rhombohedral DyCoH<sub>6</sub> in R-3m | r2SCAN shifted to the HSE06 gap (remark: 4f levels left out) | calculated onset above band gap: 1.08 eV | onset of direct absorption at 10 per μm: 3.86 eV | direct absorption at 589 nm: 0.00 per μm | efficiency of an ideal solar cell 0.5 μm thick by direct absorption: 0.8 %